Simulation summary

[r2SCAN+U] F7 Tc1 V1 (Cmmm): total magnetic moment = 0.00 μB per formula unit
[LDA] Ru2FeSn (Fm-3m): total magnetic moment = 3.84 μB per formula unit
[HSE06] La3 Ni2 O7 (Cmcm) (remark: the magnetic order is undecided): magnetic moment = 0.00 μB per formula unit
[r2SCAN] Cu1 K2 Te4 Zn1 (I4̄m2): net moment per formula unit = 0.00 μB
[r2SCAN+rVV10] Ge1 Mn1 Te3 (Cc): net moment per formula unit = 0.00 μB
[PBEsol] In12 Mn1 (Im3̄) (remark: other calculations of this phase find no net moment): magnetic moment = 3.29 μB per formula unit
[r2SCAN] tau4-FeAl₃Si₂ (Pbcn): total magnetic moment = 0.00 μB per formula unit
[r2SCAN+rVV10] Cs1 In1 Te2 (I4/mcm): magnetic moment per formula unit = 0.00 μB
[r2SCAN] Ag2 F3 O2 (P1̄): total magnetic moment per formula unit = 0.00 μB
[HSE06] TaRuCoCu (Pmmm) (remark: other calculations of this phase find no net moment): net magnetic moment = 1.37 μB/formula unit
[r2SCAN] Cd3 Cs2 Te4 (Ibam): net magnetic moment = 0.00 μB per formula unit
[r2SCAN] Cs1 K1 O3 Sn2 (Cm): net magnetic moment = 0.00 μB/formula unit